Computed values

Task: estimate the PET-OMat-S (machine-learned potential) result for Ta₃NbV₂N₆ in P6̄.
Answer: unit cell volume 130.9 Å³ and number of atoms in the cell 12

Q: What does DFT-PBEsol give for indium(III) nitride in F4̄3m?
A: The unit cell volume is 124.2 Å³ and the number of formula units Z is 4.

Q: What does DFT-PBEsol give for YNiGe in P6₃/mmc?
A: The unit cell volume (Z = 2) is 106.0 Å³ and the volume per atom is 17.67 Å³.

Q: What does r²SCAN+rVV10 give for K₂CoBr₄ in P2₁/m?
A: The unit cell volume (14 atoms) is 444.5 Å³ and the volume per atom is 31.75 Å³.

Q: What does DFT-r2SCAN give for potassium metaaluminate in P4₁2₁2?
A: The unit cell volume (Z = 4) is 233.9 Å³ and the volume per atom is 14.62 Å³.

Task: estimate the DFT-r2SCAN result for KMo₂O₅ in P2/m.
Answer: unit cell volume (Z = 1) 94.08 Å³

Q: What does DFT-r2SCAN give for YBeAl₂B in I4mm?
A: The unit cell volume is 142.4 Å³, the number of formula units Z is 2 and the volume per atom is 14.24 Å³.

Task: estimate the rigid-ion Morse (force field) result for Li2O in Fm-3m.
Answer: unit cell volume (12 atoms) 98.82 Å³

Task: estimate the DFT-r2SCAN result for Mg₄SnSe₅ in R3̄m.
Answer: unit cell volume (hexagonal axes) 655.8 Å³, number of atoms in the cell 30 and volume per atom 21.86 Å³

Task: estimate the PET-MAD-S 1.6 (machine-learned potential) result for CdZn₃TeS₃ in Amm2.
Answer: unit cell volume 370.4 Å³, number of formula units Z 2 and volume per atom 23.15 Å³

Task: estimate the DFT-r2SCAN result for LiMg₂TcN₄ in I4̄2m.
Answer: unit cell volume 200.8 Å³ and number of atoms in the cell 16

Task: estimate the r²SCAN+SOC result for TaCu₂ in P6₃/mmc.
Answer: unit cell volume 82.69 Å³ and number of atoms in the cell 6